Calculated properties

Crystal, Symmetry, Method, Magnetic moment at the Os site [μ_B]
NaSr2OsO6, "P21/c, monoclinic", r2SCAN, 0.42